Calculated properties

Compound, Symmetry, Case, Functional, vt (polycrystal) [km s⁻¹], θD from the mean sound velocity [K]
NaLiRaSnSe4, I-4, -, PET-MAD-S 1.6 (machine-learned potential), 1.700, 182.0
Cs3La3S3Te2Se, Cm, -, PBEsol, 1.927, 194.8
Ni3PtAl8, Pm-3m, -, SevenNet-0 (machine-learned potential), 2.453, 329.9
Mg3CdZnSeTe4, Cm, -, r²SCAN, 1.885, 199.3
BaSr5O2S4, Cm, -, SevenNet-0 (machine-learned potential), 2.575, 291.6
ZrCrAs, Pnma, cell parameters taken from ZrCrP, PBEsol, 3.450, 472.0
K4PdPtS4, Cm, -, PBEsol, 1.944, 223.7
Sc2CuAgO4, C2/m, -, SevenNet-0 (machine-learned potential), 2.701, 379.4